First-principles data

trigonal Fe3B7O13Cl boracite; r2SCAN+U; elastic modulus c11: 284 GPa; elastic modulus c12: 94.7 GPa; elastic modulus c13: 85.1 GPa; elastic modulus c33: 228 GPa; elastic modulus c44: 85.9 GPa; elastic modulus c14: -11.6 GPa